DFT results

According to r²SCAN+U, Mn2 O5 Sr2 (space group Pbam) has a zz component of the Sr electric-field-gradient tensor in its principal axis system of 3.46 ×10²¹ V/m², a Sr quadrupolar asymmetry parameter η_Q of 0.56, an absolute value of the nuclear quadrupole coupling constant of strontium of 25.5 MHz, a highest nuclear quadrupole resonance frequency of strontium of 4.14 MHz, a zz component of the Mn electric-field-gradient tensor in its principal axis system of 1.67 ×10²¹ V/m² and a Mn quadrupolar asymmetry parameter η_Q of 0.21.